Crystal & Space group & Theory & Remark & Result \\
\hline
CoFeZr₆ & Amm2 & r2SCAN meta-GGA & - & elastic constant C11 134 GPa; elastic constant C12 86.4 GPa; elastic constant C13 82.7 GPa; elastic constant C22 166 GPa; elastic constant C23 62.1 GPa; elastic constant C33 139 GPa \\
Mg₂TeS & P3m1 & r2SCAN and r2SCAN+rVV10 & signs depend on the cell's orientation & clamped-ion electro-optic coefficient r33 0.31 pm/V; clamped-ion electro-optic coefficient r13 -0.34 pm/V; clamped-ion electro-optic coefficient r22 0.16 pm/V; clamped-ion electro-optic coefficient r51 -0.33 pm/V \\